DFT results

CaCuScTe3 (calcium copper scandium telluride) in P21/m by r2SCAN+rVV10 shifted to the HSE06 gap → refractive index n (λ → ∞) 3.05, electronic dielectric constant 9.32, n(589 nm) 3.82, zero-frequency electronic birefringence Δn(0) 0.194, Δn at 589 nm 0.856, direct absorption onset at α = 1 μm⁻¹ 1.44 eV
BaIn2Se4 in I422, at 600 K by r2SCAN+rVV10 → κ-weighted median phonon group velocity for transport along the least conductive direction 1.1 km s⁻¹, median phonon scattering time for heat-carrying modes in the direction of poorest heat conduction 8.1 ps
Bi2NiAlO6 (bismuth nickel aluminum oxide) in R3 by r2SCAN+U and HSE06 → maximum thickness-shear electromechanical coupling coefficient k² 7.9 %, maximum e31,f 0.85 C m⁻², energy-harvesting figure of merit FOM_max 3.2 GPa
LaNiSb (lanthanum nickel antimonide) in P63/mmc by r2SCAN → volume 23.8 Å³/atom
CsCl-type SrO, at 10 gigapascals by r2SCAN (remark: doubtful) → reciprocal of the direction-averaged inverse hole effective mass 0.814 m₀
Mg5Ti3 in I4/mmm by r2SCAN → DOS near EF (about ±0.2 eV) 1.171 states/eV per atom
AgIn5Se8 (silver indium selenide) in P-42m by a thermal average over PBEsol's bands (fitted to HSE06's, with spin-orbit coupling) → valence-band conductivity effective mass based on HSE06 bands 1.468 m₀
BiAm3O3 (bismuth americium oxide) in C2/m by r2SCAN → volume 20.7 Å³/atom
CoPS in Pbca, 600 K by r2SCAN → phonon frequency below which 50% of the heat is carried 139 cm-1, phonon frequency below which 90% of the heat is carried 246 cm-1
Hg3Zn3Se4Te2 in Cm, +1.6% biaxial strain in the (100) plane by r2SCAN → volume 28.4 Å³/atom
intermetallic LaAuGa6 in P4/mmm, +2% biaxial strain in (100), no Poisson relaxation by HSE06 → DOS near EF (about ±0.2 eV) 0.195 states/eV per atom, strain energy per atom 8.688 meV atom⁻¹, average in-plane stress (tensile positive) 3.358 GPa
cubic LaZn (100)/M-NdNbO4 (110) interface by r2SCAN+rVV10 with HSE06 band edges (remark: this method failed a lab check: a barrier's change between two metals on one substrate; 4f levels left out) → Schottky barrier to the conduction band 0.573 eV, Schottky barrier to the valence band 4.61 eV
Ca2Ag3AsO6 in C2/m by r2SCAN → energy above the convex hull 62 meV atom⁻¹, crystal binding energy relative to isolated atoms 4.34 eV/atom, calculated density 5.50 g/cc
intermetallic Y4ZnIn in P4/mmm by r2SCAN → main component Vzz of the EFG tensor at Zn -0.81 ×10²¹ V/m², quadrupole asymmetry parameter for zinc 0.00, magnitude of the Zn quadrupole coupling constant 2.38 MHz, highest-frequency Zn NQR line 0.713 MHz, main component Vzz of the EFG tensor at In -7.79 ×10²¹ V/m², quadrupole asymmetry parameter for indium 0.00
Ni3Ge2 in R-3m by r2SCAN → CIELAB lightness L* 82, colour parameter a* 2, b* value 11, CIE 1976 a,b chroma 12
Ba3Np2PuO9 in C2/m by r2SCAN → closest Pu–O contact distance 2.19 angstrom, closest Np–O contact distance 2.20 angstrom, closest Ba–O contact distance 2.72 angstrom
intermetallic PaTi6Sn4 in R-3m by r2SCAN → Pa-6d N(EF) per eV per Pa atom 0.33, Pa-5f N(EF) per eV per Pa atom 0.94, Ti-3d N(EF) per eV per Ti atom 0.80, Sn-5s N(EF) per eV per Sn atom 0.008, Sn-5p N(EF) per eV per Sn atom 0.088
SmCoB5O10 in P21/c by r2SCAN+U → elastic tensor component C44 99.3 GPa, elastic tensor component C55 85.1 GPa, elastic tensor component C66 86.5 GPa, elastic tensor component C15 45.9 GPa, elastic tensor component C25 9.5 GPa, elastic tensor component C35 -4.1 GPa
GdScO3 in Pnma by optB86b-vdW (remark: in its own antiferromagnetic order) → net magnetic moment μ 0.00 μB/atom
hexagonal La2O3 in P-3m1, vacancy–H complex (v_O–H_i) by r2SCAN (remark: the atom fills the vacancy) → binding energy of the complex (v_O^{2+} + H_i^{1-} -> (v_O–H_i)^{1+}, energy released on pairing) 1.69 eV
GaAl3P4 in Pmm2, -0.75% biaxial strain in the (100) plane by SevenNet-0+D3(BJ) (machine-learned potential) → volume 20.1 Å³/atom
HfTiO4 in I41/a, F on O's site, in the growth that favours it most by r2SCAN with HSE06 band edges (remark: further charges may be stable) → formation energy in the +1 charge state with the Fermi level at the valence band maximum -3.55 eV, formation energy in the 0 charge state with the Fermi level at the valence band maximum 0.24 eV
α-CaCl2·4H2O by r2SCAN+rVV10 → shear modulus of elasticity 14.6 GPa, modulus of elasticity in tension 37.8 GPa, Poisson coefficient 0.30, calculated density 1.96 g/cc, B 30.8 GPa, universal anisotropy 0.74; vs measured: density = 1.83 g/cm³ (triclinic)
YCu4Au3O12 in Im-3 by r2SCAN → closest Cu–O contact distance 1.97 angstrom, closest Au–O contact distance 2.00 angstrom, closest Y–O contact distance 2.54 angstrom